compound	symmetry	functional	result
Sr2Pt4Zn3Si	P-4m2	r2SCAN	convex hull distance ΔE_hull 53 meV/atom; atomisation energy per atom 4.34 eV per atom; electronic DOS g(EF) 0.44 per eV per atom; bare Sommerfeld coefficient 10.4 mJ/(mol K²); crystallographic density Dx 10.22 g/cm3; ΔHf (incl. SOC) -0.771 eV per atom
Sn4PSe3	P2/c	r2SCAN+rVV10	convex hull distance ΔE_hull 63 meV/atom; atomisation energy per atom 3.50 eV per atom; electronic DOS g(EF) 0.34 per eV per atom; bare Sommerfeld coefficient 6.40 mJ/(mol K²); crystallographic density Dx 6.13 g/cm3; ΔHf (incl. SOC) -0.302 eV per atom
Sc5Ru4Pd	P4/mmm	r2SCAN	convex hull distance ΔE_hull 4 meV/atom; atomisation energy per atom 5.63 eV per atom; electronic DOS g(EF) 0.51 per eV per atom; bare Sommerfeld coefficient 12.1 mJ/(mol K²); crystallographic density Dx 7.38 g/cm3
AgCuO2	Pmmm	r2SCAN	convex hull distance ΔE_hull 34 meV/atom; atomisation energy per atom 3.59 eV per atom; electronic DOS g(EF) 0.44 per eV per atom; bare Sommerfeld coefficient 4.16 mJ/(mol K²); crystallographic density Dx 6.62 g/cm3
LaScMgGa	F-43m	r2SCAN	convex hull distance ΔE_hull 120 meV/atom; atomisation energy per atom 3.46 eV per atom; electronic DOS g(EF) 0.69 per eV per atom; bare Sommerfeld coefficient 6.48 mJ/(mol K²); crystallographic density Dx 4.73 g/cm3
Ho5Ni2In4	Pbam	r2SCAN	convex hull distance ΔE_hull 1 meV/atom; electronic DOS g(EF) 0.60 per eV per atom; bare Sommerfeld coefficient 15.6 mJ/(mol K²); crystallographic density Dx 9.30 g/cm3
CoNb2Se4S2	C2/m	r2SCAN+rVV10	convex hull distance ΔE_hull 76 meV/atom; atomisation energy per atom 4.75 eV per atom; electronic DOS g(EF) 0.11 per eV per atom; bare Sommerfeld coefficient 2.43 mJ/(mol K²); crystallographic density Dx 5.57 g/cm3
CaAgAu	C2/m	r2SCAN	convex hull distance ΔE_hull 27 meV/atom; atomisation energy per atom 3.34 eV per atom; electronic DOS g(EF) 0.32 per eV per atom; bare Sommerfeld coefficient 2.25 mJ/(mol K²); crystallographic density Dx 8.45 g/cm3; ΔHf (incl. SOC) -0.554 eV per atom
Zr3Cu3Al2	P-62m	r2SCAN	convex hull distance ΔE_hull 107 meV/atom; atomisation energy per atom 4.78 eV per atom; electronic DOS g(EF) 0.80 per eV per atom; bare Sommerfeld coefficient 15.12 mJ/(mol K²); crystallographic density Dx 6.29 g/cm3
Ni3Pt	I4/mmm	r2SCAN	convex hull distance ΔE_hull 0.0 meV/atom; atomisation energy per atom 5.00 eV per atom; electronic DOS g(EF) 1.16 per eV per atom; bare Sommerfeld coefficient 10.92 mJ/(mol K²); crystallographic density Dx 12.98 g/cm3; ΔHf (incl. SOC) -0.087 eV per atom
YMgRhPd	F-43m	r2SCAN	convex hull distance ΔE_hull 51 meV/atom; atomisation energy per atom 4.59 eV per atom; electronic DOS g(EF) 0.50 per eV per atom; bare Sommerfeld coefficient 4.68 mJ/(mol K²); crystallographic density Dx 7.39 g/cm3
Sc4Au5Al	P4/mmm	r2SCAN	convex hull distance ΔE_hull 90 meV/atom; atomisation energy per atom 4.44 eV per atom; electronic DOS g(EF) 0.58 per eV per atom; bare Sommerfeld coefficient 13.8 mJ/(mol K²); crystallographic density Dx 10.57 g/cm3; ΔHf (incl. SOC) -0.793 eV per atom
Hf3In	Pm-3m	r2SCAN	convex hull distance ΔE_hull 0.0 meV/atom; atomisation energy per atom 5.56 eV per atom; electronic DOS g(EF) 0.74 per eV per atom; bare Sommerfeld coefficient 6.96 mJ/(mol K²); crystallographic density Dx 12.56 g/cm3; ΔHf (incl. SOC) -0.182 eV per atom
ZrNi2Au	I-4m2	r2SCAN	convex hull distance ΔE_hull 79 meV/atom; atomisation energy per atom 5.02 eV per atom; electronic DOS g(EF) 0.30 per eV per atom; bare Sommerfeld coefficient 2.80 mJ/(mol K²); crystallographic density Dx 11.51 g/cm3; ΔHf (incl. SOC) -0.440 eV per atom
La6Mg22Al	Fm-3m	r2SCAN	convex hull distance ΔE_hull 49 meV/atom; atomisation energy per atom 2.34 eV per atom; electronic DOS g(EF) 0.84 per eV per atom; bare Sommerfeld coefficient 57.7 mJ/(mol K²); crystallographic density Dx 3.03 g/cm3
CsHgFe2Cl8	C2	r2SCAN+U+rVV10	convex hull distance ΔE_hull 95 meV/atom; electronic DOS g(EF) 0.47 per eV per atom; bare Sommerfeld coefficient 13.3 mJ/(mol K²); crystallographic density Dx 3.47 g/cm3; ΔHf (incl. SOC) -1.175 eV per atom
Mg5Pd4Zn	P4/mmm	r2SCAN	convex hull distance ΔE_hull 17 meV/atom; atomisation energy per atom 3.24 eV per atom; electronic DOS g(EF) 0.31 per eV per atom; bare Sommerfeld coefficient 7.3 mJ/(mol K²); crystallographic density Dx 6.36 g/cm3
Co2NiPd6	C2/m	r2SCAN	convex hull distance ΔE_hull 16 meV/atom; atomisation energy per atom 4.31 eV per atom; electronic DOS g(EF) 0.75 per eV per atom; bare Sommerfeld coefficient 16.02 mJ/(mol K²); crystallographic density Dx 10.89 g/cm3
RuPd4Pt5	P4/mmm	r2SCAN	convex hull distance ΔE_hull 10 meV/atom; atomisation energy per atom 5.14 eV per atom; electronic DOS g(EF) 1.47 per eV per atom; bare Sommerfeld coefficient 34.7 mJ/(mol K²); crystallographic density Dx 16.71 g/cm3; ΔHf (incl. SOC) -0.038 eV per atom
WCrB	Pnma	r2SCAN	convex hull distance ΔE_hull 17 meV/atom; atomisation energy per atom 6.17 eV per atom; electronic DOS g(EF) 0.59 per eV per atom; bare Sommerfeld coefficient 4.20 mJ/(mol K²); crystallographic density Dx 12.79 g/cm3; ΔHf (incl. SOC) -0.280 eV per atom
HfPd14Al	P4/mmm	r2SCAN	convex hull distance ΔE_hull 37 meV/atom; atomisation energy per atom 4.60 eV per atom; electronic DOS g(EF) 0.84 per eV per atom; bare Sommerfeld coefficient 31.5 mJ/(mol K²); crystallographic density Dx 11.67 g/cm3; ΔHf (incl. SOC) -0.390 eV per atom
PtAu5	C2/m	r2SCAN	convex hull distance ΔE_hull 11 meV/atom; atomisation energy per atom 3.79 eV per atom; electronic DOS g(EF) 0.31 per eV per atom; bare Sommerfeld coefficient 4.38 mJ/(mol K²); crystallographic density Dx 19.09 g/cm3; ΔHf (incl. SOC) 0.009 eV per atom
Ba3Mg20In14	Pm-3m	r2SCAN	convex hull distance ΔE_hull 0.0 meV/atom; atomisation energy per atom 2.28 eV per atom; electronic DOS g(EF) 0.38 per eV per atom; bare Sommerfeld coefficient 32.9 mJ/(mol K²); crystallographic density Dx 4.47 g/cm3
AuInSn2	Cmcm	r2SCAN	convex hull distance ΔE_hull 108 meV/atom; atomisation energy per atom 3.13 eV per atom; electronic DOS g(EF) 0.40 per eV per atom; bare Sommerfeld coefficient 3.80 mJ/(mol K²); crystallographic density Dx 9.01 g/cm3; ΔHf (incl. SOC) -0.052 eV per atom
HfPS	Immm	r2SCAN	convex hull distance ΔE_hull 0.0 meV/atom; atomisation energy per atom 5.66 eV per atom; electronic DOS g(EF) 0.15 per eV per atom; bare Sommerfeld coefficient 1.02 mJ/(mol K²); crystallographic density Dx 7.57 g/cm3; ΔHf (incl. SOC) -1.423 eV per atom
RhPd5Au6	Immm	r2SCAN	convex hull distance ΔE_hull 74 meV/atom; atomisation energy per atom 3.90 eV per atom; electronic DOS g(EF) 0.73 per eV per atom; bare Sommerfeld coefficient 20.6 mJ/(mol K²); crystallographic density Dx 15.63 g/cm3; ΔHf (incl. SOC) -0.039 eV per atom
Y6Ag5	Immm	r2SCAN	convex hull distance ΔE_hull 70 meV/atom; atomisation energy per atom 3.78 eV per atom; electronic DOS g(EF) 0.72 per eV per atom; bare Sommerfeld coefficient 18.6 mJ/(mol K²); crystallographic density Dx 6.37 g/cm3
YAlSi	Cmcm	r2SCAN	convex hull distance ΔE_hull 0.0 meV/atom; atomisation energy per atom 4.79 eV per atom; electronic DOS g(EF) 0.28 per eV per atom; bare Sommerfeld coefficient 1.98 mJ/(mol K²); crystallographic density Dx 4.07 g/cm3
Pt2InSi2	C2/m	r2SCAN	convex hull distance ΔE_hull 73 meV/atom; atomisation energy per atom 5.14 eV per atom; electronic DOS g(EF) 0.23 per eV per atom; bare Sommerfeld coefficient 2.65 mJ/(mol K²); crystallographic density Dx 10.87 g/cm3; ΔHf (incl. SOC) -0.502 eV per atom
LaPt4Au	F-43m	r2SCAN	convex hull distance ΔE_hull 7 meV/atom; atomisation energy per atom 5.80 eV per atom; electronic DOS g(EF) 0.52 per eV per atom; bare Sommerfeld coefficient 7.32 mJ/(mol K²); crystallographic density Dx 16.66 g/cm3; ΔHf (incl. SOC) -0.749 eV per atom
Sr2ZnIn8	P4/mmm	r2SCAN	convex hull distance ΔE_hull 92 meV/atom; atomisation energy per atom 2.49 eV per atom; electronic DOS g(EF) 0.45 per eV per atom; bare Sommerfeld coefficient 11.8 mJ/(mol K²); crystallographic density Dx 6.50 g/cm3
MoAlSi	P3_212	r2SCAN	convex hull distance ΔE_hull 17 meV/atom; atomisation energy per atom 5.03 eV per atom; electronic DOS g(EF) 0.54 per eV per atom; bare Sommerfeld coefficient 3.84 mJ/(mol K²); crystallographic density Dx 5.90 g/cm3